Simulation summary

Compound, Symmetry, Method, Result
TlRu₂P₄O₁₄, P1̄, r2SCAN meta-GGA, unit cell volume (Z = 1) 266.1 Å³
CuAu-ordered In₀.₅Ga₀.₅Sb, -, PET-OMat-S (machine-learned potential), unit cell volume (4 atoms) 132.9 Å³; volume per atom 33.22 Å³
Au₂Mn₂Te, P2₁/m, r2SCAN+rVV10, unit cell volume (40 atoms) 780.0 Å³; volume per atom 19.50 Å³
Sn₂AuCs₃O₃, P3̄m1, vdW-DF3-opt2, unit cell volume (9 atoms) 259.0 Å³; volume per atom 28.78 Å³
ScTi2B6, P6/mmm, SevenNet-l3i5 (machine-learned potential), unit cell volume (18 atoms) 161.4 Å³
AlPd₂Mg, Fm3̄m, r2SCAN meta-GGA, unit cell volume (16 atoms) 236.6 Å³
Cu₂Gd, Imma, r2SCAN meta-GGA, unit cell volume 215.0 Å³; number of formula units Z 4
SnZr₂AsTe₂, P4̄m2, HSE06+D3(BJ), unit cell volume 131.0 Å³; number of atoms in the cell 6
fluorite uranium dioxide, -, DFT (PBE), unit cell volume (12 atoms) 159.5 Å³; volume per atom 13.29 Å³
Bi2O2(SO4), C2/c, r2SCAN meta-GGA, unit cell volume (Z = 4) 472.3 Å³; volume per atom 13.12 Å³
AlY₂N₃, C2/m, WC, unit cell volume 308.7 Å³; number of atoms in the cell 24
Mo₃Ta₅, P4/mmm, optB86b-vdW, unit cell volume 135.1 Å³; number of atoms in the cell 8
GdMnO3, Pnma, HSE06+D3, unit cell volume (Z = 4) 226.4 Å³; volume per atom 11.32 Å³
Ga₃ZnRh₄La₂, P4̄m2, r2SCAN meta-GGA, unit cell volume 187.4 Å³; number of formula units Z 1; volume per atom 18.74 Å³
cubic silicon diphosphide, -, DFT-LDA, unit cell volume (Z = 4) 182.3 Å³; volume per atom 15.20 Å³
K3LaNd2O6, C2/m, r2SCAN meta-GGA, unit cell volume (24 atoms) 432.7 Å³